r2SCAN gives PbFePtO₆ (space group P3̄, trigonal) a formation energy of -1.00 eV/atom.
r2SCAN+U gives AuV2O6 (space group P-1) (remark: without LO-TO splitting) a highest zone-center phonon of 874 cm-1.
HSE06 + SOC predicts that Sr₂Mg₂P₃ (space group C2/m, monoclinic) has a undoped conductivity over relaxation time (600 K) of 0.00016 ×10¹⁸ per Ω m s and a undoped conductivity over relaxation time (900 K) of 0.0092 ×10¹⁸ per Ω m s.
r2SCAN gives ScPt₆Sn (space group P4/mmm, tetragonal) a mean Bader charge (Sc) of 1.73 e, a mean Bader charge (Pt) of -0.49 e and a mean Bader charge (Sn) of 1.22 e.
r2SCAN predicts that NiPd₄Pt (space group P2/m, monoclinic) has a states at the Fermi level of 1.09 per eV per atom.
r2SCAN gives the (20-1) surface of Ge3SiO8 (space group C2/m) a surface energy of 1.18 J/m2.
PBEsol+D3(BJ) gives Cd2SnSe3S (space group Cm) a calculated smallest direct gap of 1.232 eV.
r2SCAN+rVV10 with HSE06 band edges predicts that an orthorhombic LiC(011)/tetragonal CuInSe₂(101) junction, coincidence cell 2 has a valence offset (film less substrate) of -1.77 eV and a conduction offset (film less substrate) of 2.13 eV.